Calculated properties

- Sr2Eu2SnF10 (space group I4/mmm): DFT-r2SCAN mean Bader basin volume (Sr) 16.4 Å³, mean Bader basin volume (Eu) 18.1 Å³, mean Bader basin volume (Sn) 19.8 Å³, mean Bader basin volume (F) 15.4 Å³
- Zn₆Au₂La (space group P4/mmm, #123): DFT-r2SCAN interband ε2 (0.5 eV) 44, interband ε2 (0.75 eV) 45, interband ε2 (1 eV) 36, interband ε2 (1.25 eV) 30, interband ε2 (1.5 eV) 23, interband ε2 (2 eV) 34